DFT results

According to HSE06 + SOC, mobile electrons in copper scandium titanium sulfide (CuScTiS₄) [Imma] has a peak relaxation-time-normalized power factor at 300 K with S at least 100 μV K⁻¹ in absolute value of 2.2 ×10¹⁰ W/(m K² s) and a peak relaxation-time-normalized power factor at 600 K with S at least 100 μV K⁻¹ in absolute value of 15 ×10¹⁰ W/(m K² s).